First-principles data

r²SCAN gives the point defect V_La⁰ in InCuLa (P6̄2m, hexagonal) (La-rich conditions) a formation energy of the unrelaxed defect of 3.05 eV and a change in net magnetic moment of 0.0 μ_B.